Task: estimate the r2SCAN result for AuCu3-type YPd3.
Answer: mean Bader charge (Y) 1.74 e and mean Bader charge (Pd) -0.58 e

Task: estimate the HSE06 result for a (11-20) film of ScMoC2 (about 8 Å thick (on the ordered crystal's own axes), with Y for the outermost Sc).
Answer: calculated band gap 0.0 eV

Task: estimate the r2SCAN result for TiRh2Zn (Fm-3m).
Answer: states at the Fermi level per eV per atom of its element (Ti 3d) 0.18, states at the Fermi level per eV per atom of its element (Rh 4d) 0.091 and states at the Fermi level per eV per atom of its element (Zn 3d) 0.003

Q: What does r2SCAN+rVV10 give for triclinic C11H12Cl2N2OS (P-1, #2)?
A: The mean Bader charge (C) is 0.26 e, the mean Bader charge (H) is 0.12 e, the mean Bader charge (O) is -1.24 e, the mean Bader charge (N) is -1.33 e, the mean Bader charge (S) is 0.01 e and the mean Bader charge (Cl) is -0.22 e.